Computed values

Crystal, Symmetry, Method, Conventional cell volume [Å³], Number of atoms in the cell
hexagonal Zr3Al, P6_3/mmc, r2SCAN, 168.6, 8